DFT results

CaPuO2(SeO3)2 in P-1 | r²SCAN+U | magnetic moment at the Pu site 1.65 μ_B
HoNiGe3 in Cmmm | DFT-r2SCAN | shortest Ni–Ge distance 2.27 angstrom | shortest Ho–Ge distance 3.05 angstrom
sodium silver bromide (Na2AgBr3) in Immm | r²SCAN+rVV10 | shortest Ag–Br distance 2.89 angstrom | shortest Na–Br distance 2.91 angstrom
Ca2PdGa2 in C2/m | DFT-r2SCAN | stiffness matrix element C44 29.6 GPa | stiffness matrix element C55 19.2 GPa | stiffness matrix element C66 26.9 GPa | stiffness matrix element C15 -2.1 GPa | stiffness matrix element C25 5.1 GPa | stiffness matrix element C35 -3.6 GPa
theta-aluminium trifluoride | DFT-r2SCAN | energy above the convex hull 23 meV atom⁻¹ | cohesive energy (E_coh) 5.40 eV atom⁻¹ | density 2.98 g/cc; vs expt.: AlF3 (R-3c): cohesive energy 510 kcal/mol (298 K); AlF3 (trigonal, R-3c): density 3.1 g/cm³
copper platinum oxide (CuPtO2) in Pmmm | a learned potential, harmonic, on a structure that the potential relaxed and DFT didn't | lowest Γ-point optical phonon frequency from a machine-learned potential (negative if imaginary) 154 1/cm | highest Γ-point phonon frequency without LO-TO splitting (machine-learning potential) 632 1/cm | minimum phonon frequency over cell-doubling q-points with a machine-learned interatomic potential (negative values denote imaginary frequencies) -5 1/cm | upper limit of the phonon spectrum predicted by an ML potential 668 1/cm
C8H2O4F4·2H2O in P21/c | r²SCAN+rVV10 | mean Bader basin volume V_Bader of C 7.6 Å^3 | mean Bader basin volume V_Bader of H 1.6 Å^3 | mean Bader basin volume V_Bader of O 16.5 Å^3 | mean Bader basin volume V_Bader of F 14.5 Å^3
Sr-Cd-Ga compound SrCdGa3 in I-4m2 | DFT-r2SCAN | electric field gradient Vzz at Sr 2.33 ×10²¹ V/m² | quadrupole asymmetry parameter for strontium 0.00 | modulus of the strontium nuclear quadrupole coupling e²Qq/h 17.2 MHz | highest NQR transition frequency for Sr 2.86 MHz | electric field gradient Vzz at Cd -8.11 ×10²¹ V/m² | quadrupole asymmetry parameter for cadmium 0.00